Simulation summary

carbon disulfide (CS₂) in Pa3̄, biaxial ε∥ = -1.6%, (001) plane by HSE06+D3 => computed direct gap Eg,dir 4.420 eV, strain energy 0.414 meV per atom, avg. in-plane stress (+ = tension) 0.004 GPa
SnPtS₄ in P2/m by LDA => DOS near EF (about ±0.2 eV) 0.138 states/eV per atom
HgGeSe in Pmn2₁ by r2SCAN+rVV10 => electron effective mass for density of states calculations 0.64 m0, 300 K effective density of conduction-band states NC 1.3e+19 per cm³, energy separation to the next conduction band 0.00 eV, mh* 0.53 m0, hole density-of-states effective mass 1.6 m0, effective density of states in the valence band at room temperature 5.2e+19 per cm³
In₃GaAl₂N₆ in P1 by PET-MAD-S 1.6 (machine-learned potential) => E_f -0.66 eV per atom
AuInTe₂ in P4₂/mbc by r2SCAN+rVV10 => shear modulus G 16 GPa, tensile modulus 40 GPa
Au₂InAlS₂Se₂ in C2, biaxial ε∥ = -3%, (010) plane by SevenNet-l3i5 (machine-learned potential) => strain energy 9.710 meV per atom, avg. in-plane stress (+ = tension) -2.125 GPa
Sc₃As₂ in P4/m by r2SCAN => average net Bader charge per Sc atom 1.36 e, average net Bader charge per As atom -2.04 e
Ba3LaPt2O9 in C2/c by r2SCAN => net magnetic moment μ 0.07 μB per atom
ScU3Cu8Si8 in I4mm, +1.5% biaxial strain in the (001) plane by PBEsol => strain along the (001) plane normal -1.894 %
K₂PCl₅ in I4mm by DD-RSH-CAM => computed energy gap 5.48 eV
Cu(IO3)2 in P21, (100) surface, ending in O over O and O, from the bulk band edges by r2SCAN => conduction band minimum below the vacuum level 5.59 eV
defect chalcopyrite ZnGa2Te4 in I-4, (001) surface, ending in half a plane of Ga over 2 Te, from the bulk band edges by r2SCAN+rVV10 => conduction band minimum below the vacuum level 3.73 eV
CuZrO3 in P21 by r2SCAN => computed minimum direct band gap 0.99 eV
NbRh3Zn2 in Cmmm by r2SCAN => per-atom electron population of the occupied Nb(4d) states 4.1, band center ε_4d − EF of occupied Nb states -3.77 eV, per-atom electron population of the occupied Rh(4d) states 8.5, band center ε_4d − EF of occupied Rh states -3.10 eV, per-atom electron population of the occupied Zn(3d) states 10, band center ε_3d − EF of occupied Zn states -7.43 eV
Sr₂AgAl₃ in Cm by r2SCAN => silver electric field gradient (Vzz) 5.29 ×10²¹ V/m², Ag quadrupolar asymmetry parameter ηQ 0.11
SnGe₇Se₈ in Pm by r2SCAN+rVV10 => lattice parameter a 9.075 Å, cell length b 3.845 Å, unit-cell parameter c 11.04 Å
FeIr₂ in C2/m, uud state by PBEsol => largest single-site spin moment (m_max) 2.158 μ_B, energy difference E − E(ferromagnetic start) -20.35 meV per Fe atom, DOS near EF (about ±0.4 eV) 1.124 states/eV per atom, spin polarisation of the electronic states near the Fermi level 3.03 %
Ni7Hg in Fm-3m by OFR2 => net magnetic moment μ 0.44 μB per atom
Y₂AgAl in P4/mmm by r2SCAN => mean atoms-in-molecules (AIM) basin volume for Y 17.5 Å³, mean atoms-in-molecules (AIM) basin volume for Ag 29.9 Å³, mean atoms-in-molecules (AIM) basin volume for Al 31.2 Å³
Sr₂CaSnSe₄ in P2/m, electron transport by r2SCAN with spin–orbit coupling => thermopower S with 1e+18 carriers/cm³ at 600 K -616 uV/K, thermopower S with 1e+19 carriers/cm³ at 600 K -419 uV/K, thermopower S with 1e+20 carriers/cm³ at 600 K -232 uV/K, thermopower S with 1e+21 carriers/cm³ at 600 K -82 uV/K
Ag2ZrF7 in C2/c by r2SCAN shifted to the HSE06 gap => computed onset–gap separation (E_onset − E_gap) 0.15 eV, direct absorption edge (α = 10 μm⁻¹) 0.97 eV
Mg2PbS3 in P-3m1, (11-20) surface, 3.8 Å film by PBEsol => VBM depth below vacuum 5.69 eV
Pd₅BiSe in P4/mmm by r2SCAN => Im ε_inter at ħω = 3 eV 13, Im ε_inter at ħω = 5 eV 5.9
Cs2RbRhO2 in Pnnm by HSE06 => computed energy gap 2.64 eV